Simulation summary

We ran r2SCAN+rVV10 on Ba3Pt2As4 (C2/m) and found that its interband contribution to ε2 at 0.5 eV is 12, its interband contribution to ε2 at 0.75 eV is 5.4, its interband contribution to ε2 at 1 eV is 6.7, its interband contribution to ε2 at 1.25 eV is 12, its interband contribution to ε2 at 1.5 eV is 16 and its interband contribution to ε2 at 2 eV is 16.
We ran r2SCAN on MgO5Ti2 (No. 15) and found that its modulus of the titanium nuclear quadrupole coupling e²Qq/h is 10.7 MHz and its frequency of the uppermost Ti NQR line is 2.26 MHz.